r²SCAN gives Ac2SeF4 in R-3m an average electron effective mass of 0.60 mₑ.
r²SCAN gives CaHfO₈V₂ in I-4m2 an average electron effective mass of 1.10 mₑ.